Simulation summary

[r²SCAN+rVV10] rhombohedral Au4S (gold sulfide) (R-3m): unit cell volume (hexagonal axes, Z = 12) = 1195 Å³, volume per atom = 19.92 Å³
[DFT (PBE)] cubic CsRbCa2H6 (cesium rubidium calcium hydride) (Fm-3m): unit cell volume = 769.2 Å³, number of atoms in the cell = 40
[DFT (PBEsol)] AlB2-type molybdenum diboride: unit cell volume (Z = 1) = 25.92 Å³
[DFT (PBEsol)] tetragonal intermetallic NiNbAl2 (P4/mmm): unit cell volume (4 atoms) = 56.85 Å³, volume per atom = 14.21 Å³
[DFT (r2SCAN)] monoclinic K2PbZnO4 (potassium lead zinc oxide) (Pc): unit cell volume (16 atoms) = 272.2 Å³
[DFT (r2SCAN)] tetragonal Y2Co4InGe3 (yttrium cobalt indium germanide) (P-4m2): unit cell volume (10 atoms) = 165.6 Å³
[BLYP] hexagonal ZrVC2 (zirconium vanadium carbide) (P6_3/mmc): unit cell volume = 90.58 Å³, number of atoms in the cell = 8
[DFT (r2SCAN)] tetragonal InGaAl2Sb4 (indium gallium aluminum antimonide) (P-42m): unit cell volume = 245.7 Å³, number of formula units Z = 1
[rVV10] Nb2CSe2 (R-3m): unit cell volume (hexagonal axes, 15 atoms) = 269.3 Å³, volume per atom = 17.95 Å³
[DFT (r2SCAN)] monoclinic Na2BiF5 (sodium bismuth fluoride) (Cm): unit cell volume = 246.9 Å³, number of formula units Z = 2
[r²SCAN+D3(BJ)] CdI2-type ytterbium(II) iodide: unit cell volume (3 atoms) = 118.5 Å³
[DFT (r2SCAN)] monoclinic Cu2SrBa3As2O2 (Pm): unit cell volume = 237.9 Å³, number of atoms in the cell = 10, volume per atom = 23.79 Å³
[DFT (LDA)] monoclinic Ga2SeS (Cm): unit cell volume (16 atoms) = 353.9 Å³, volume per atom = 22.12 Å³
[PBEsol+U] H4FeO2Cl2 (C2/m) (remark: doubtful: it relaxed to a cell whose proportions differ from the given one's by over 8%): unit cell volume = 207.7 Å³, number of atoms in the cell = 18, volume per atom = 11.54 Å³
[r²SCAN+D3(BJ)] rhombohedral CdSe (cadmium selenide) (R-3m): unit cell volume (hexagonal axes) = 367.0 Å³, number of atoms in the cell = 12
[DFT (PBEsol)] InGaScAlO6 (R3): unit cell volume (hexagonal axes, Z = 3) = 318.1 Å³